Computed values

KTlV2Br8 [R-3]; hybrid DFT (HSE06); calculated VBM–CBM gap 3.3 eV
orthorhombic Mo2Nb6Pt3W [No. 71]; SG4; calculated VBM–CBM gap 0.0 eV
wurtz-stannite Cu2GeSe4Zn, +1.6% biaxial strain in the (100) plane, other dimensions held; r2SCANh; calculated VBM–CBM gap 0.7 eV [experiment: unstrained Cu2GeSe4Zn (tetragonal): band gap = 1.63 eV]
triclinic ordered Ge0.125Si0.875 [No. 1]; hybrid DFT (HSE06); calculated VBM–CBM gap 1.1 eV